Calculated properties

K3MgCoBiO6 (space group No. 5); HSE06; unit-cell volume (24 atoms): 326.8 Å³; volume per atom: 13.62 Å³
TiIn2 (space group No. 65); r²SCAN+SOC; cell volume V: 242.5 Å³; number of atoms in the cell: 12
Sr2Hg2PAs (space group No. 187); PBEsol; unit cell volume: 152.2 Å³; number of formula units Z: 1
In4Ga2P3As3 (space group Cm); r²SCAN; unit cell volume: 602.2 Å³; number of atoms in the cell: 24; volume per atom: 25.09 Å³
HgSb2S2Cl2 (space group No. 12); PET-OMat-S (machine-learned potential) (remark: doubtful: it relaxed to a cell whose proportions differ from the given one's by over 8%); unit cell volume (Z = 2): 433.6 Å³
SnPbSe2 (space group No. 123); r²SCAN; unit cell volume: 113.0 Å³; number of atoms in the cell: 4
FrRaBiThO6 (space group No. 216); r²SCAN; volume of the unit cell (Z = 4): 702.0 Å³
CrAlSi (space group No. 107); r²SCAN; unit cell volume (6 atoms): 76.32 Å³
Na2YScTe4 (space group No. 164); r²SCAN+rVV10; unit cell volume (8 atoms): 239.6 Å³
K2SnTe3 (space group C2/m); r²SCAN; unit-cell volume (24 atoms): 1084 Å³
cubic antiperovskite Ba3SnO; PBE0-1/3; cell volume V (5 atoms): 163.3 Å³
K2BaPtO4 (space group I-4m2); OFR2; cell volume V (Z = 2): 271.4 Å³
Cr3Ti2S6 (space group No. 148); r²SCAN; volume of the conventional unit cell (hexagonal axes, 33 atoms): 544.2 Å³; volume per atom: 16.49 Å³
YScGeSiO7 (space group No. 1); SevenNet-0 (machine-learned potential); cell volume: 143.2 Å³; number of atoms in the cell: 11
LuSc2Hf6 (space group P63/mmc); r²SCAN; cell volume: 421.9 Å³; number of formula units Z: 2
Li2Y3Mn2Te8 (space group No. 166); PBE; cell volume V (hexagonal axes, 45 atoms): 1460 Å³; volume per atom: 32.44 Å³
Sn2As2Se (space group No. 166); r²SCAN+D3(BJ); volume of the unit cell (hexagonal axes): 350.3 Å³; number of atoms in the cell: 15; volume per atom: 23.36 Å³
Sc3GeSe2 (space group No. 71); r²SCAN; conventional cell volume (Z = 2): 247.9 Å³; volume per atom: 20.66 Å³
zinc metastannate (ZnSnO3) (space group No. 38); LDA; unit-cell volume: 162.5 Å³; number of formula units Z: 2
Bi2Sb2SeTe5 (space group No. 8); PBE+D3(BJ); cell volume: 619.3 Å³; number of formula units Z: 2
cubic lanthanum manganite; PET-OMat-S (machine-learned potential); conventional cell volume: 61.18 Å³; number of formula units Z: 1; volume per atom: 12.24 Å³
vanadyl phosphate (VO(PO4)) (space group No. 15); r²SCAN; unit-cell volume (28 atoms): 313.9 Å³; volume per atom: 11.21 Å³
MgCd2ZnTe4 (space group Pmm2); r²SCAN; cell volume V: 264.7 Å³; number of atoms in the cell: 8
YSc2In3Se6 (space group C2/m); vdW-DF-cx; cell volume (24 atoms): 622.9 Å³